DFT results

At the TPSS level, Ta2WMo (space group F-43m) shows a volume of the unit cell of 266.3 Å³ and a number of formula units Z of 4.
At the RPBE level, PtCu3 (space group P-6m2) shows a volume of the unit cell of 54.20 Å³ and a number of atoms in the cell of 4.